DFT results

| Formula | Symmetry | Method | Remark | Result |
|---|---|---|---|---|
| Fe1 La2 Ni1 O6 | R-3 | DFT (r2SCAN) | - | unit cell volume (hexagonal axes) 342.5 Å³; number of formula units Z 3 |
| Ag1 Nb2 | C2/m | DFT (r2SCAN) | - | cell volume 105.8 Å³; number of formula units Z 2 |
| Nb4 Ta4 Ti1 | Fmmm | hybrid DFT (HSE06) | - | conventional cell volume 643.1 Å³; number of formula units Z 4 |
| Ga8PAs6Sb | Pmm2 | DFT-PBEsol | - | unit-cell volume 368.2 Å³; number of atoms in the cell 16 |
| copper indium telluride | I-42d | r2SCAN+D4 | - | cell volume (16 atoms) 478.9 Å³ |
| Ag1 Sc2 Zr1 | P4/mmm | DFT (r2SCAN) | - | volume of the unit cell (Z = 1) 87.44 Å³; volume per atom 21.86 Å³ |
| CdAl2Se4 | Fd-3m | DFT (r2SCAN) | - | volume of the unit cell 1283 Å³; number of atoms in the cell 56; volume per atom 22.91 Å³ |
| Mg2 N6 Si3 Zn1 | Cm | PBE+D3(BJ) | - | unit cell volume (Z = 2) 255.8 Å³; volume per atom 10.66 Å³ |
| Cu1 Sc3 | Pnma | DFT (r2SCAN) | - | unit cell volume (Z = 4) 334.7 Å³ |
| Co2 Mn1 Ni2 Th1 | Cmmm | DFT (r2SCAN) | - | unit-cell volume 174.2 Å³; number of atoms in the cell 12 |
| As1 Sb1 Sr3 | R-3 | DFT (r2SCAN) | - | conventional cell volume (hexagonal axes, Z = 6) 1220 Å³ |
| perovskite LaZrO2N | - | DFT-PBE | - | unit cell volume 285.0 Å³; number of formula units Z 4 |
| Cu1 Mn2 Ni3 | P4/mmm | DFT (r2SCAN) | - | unit cell volume (6 atoms) 69.18 Å³ |
| polonium | R-3m | hybrid DFT (HSE06) | - | unit cell volume (hexagonal axes) 108.8 Å³; number of atoms in the cell 3 |
| As1 B2 In2 N3 | Imm2 | r2SCAN+rVV10 | - | cell volume V 211.2 Å³; number of formula units Z 2; volume per atom 13.20 Å³ |
| Hf3 S1 Se3 Te2 | P3m1 | rVV10 | - | unit cell volume 243.5 Å³; number of formula units Z 1 |
| CdZn4Se5 | R3m | PET-OMat-S (machine-learned potential) | - | volume of the conventional unit cell (hexagonal axes, 30 atoms) 744.5 Å³ |
| InGa3Sb4 | P-43m | hybrid DFT (HSE06) | - | volume of the unit cell (8 atoms) 242.9 Å³ |
| Ga1 In3 P2 Sb2 | R3m | hybrid DFT (HSE06) | - | unit cell volume (hexagonal axes) 688.1 Å³; number of formula units Z 3; volume per atom 28.67 Å³ |
| cubic potassium cadmium fluoride | - | DFT-PBEsol | - | cell volume (5 atoms) 84.31 Å³ |
| Na2CuBi | Cmcm | r2SCAN+D4 | - | volume of the conventional unit cell 403.5 Å³; number of formula units Z 4 |
| Cd1 Pd1 Pt4 Sb1 | P4/mmm | DFT (r2SCAN) | - | volume of the unit cell 122.0 Å³; number of atoms in the cell 7 |
| Cl2 Ge1 Sb2 Si1 | Pmm2 | PBE+D3(BJ) | - | unit cell volume 174.3 Å³; number of formula units Z 1 |
| Ge4 Mo2 O9 | Pbam | r2SCAN+U | - | conventional cell volume (Z = 2) 414.0 Å³; volume per atom 13.80 Å³ |
| Fe3 Ni1 P4 | Pm | PET-OMAD-S (machine-learned potential) | - | unit-cell volume 89.38 Å³; number of atoms in the cell 8 |
| Al2 Ni9 V1 | P4/mmm | DFT (r2SCAN) | - | conventional cell volume 130.7 Å³; number of formula units Z 1 |
| As1 Lu2 S8 V1 | I-4m2 | DFT-PBEsol | - | unit cell volume 550.8 Å³; number of atoms in the cell 24 |
| NbNiSi3 | Cmmm | HISS | - | volume of the unit cell 277.3 Å³; number of atoms in the cell 20 |
| Ag5 Ba2 Cs1 Pt1 | P-6m2 | DFT (r2SCAN) | - | volume of the unit cell (9 atoms) 276.8 Å³ |
| Ni7 Si1 | P-6m2 | hybrid DFT (HSE06) | doubtful: the cells may be in different spin or electronic states, so their differences needn't come from the stated change | cell volume (8 atoms) 87.56 Å³; volume per atom 10.95 Å³ |
| Al1 Ta1 | C2/m | DFT-PBEsol | - | unit cell volume (Z = 4) 132.8 Å³ |
| AgSeO3 | P-1 | r2SCAN+rVV10 | - | unit-cell volume (10 atoms) 161.0 Å³ |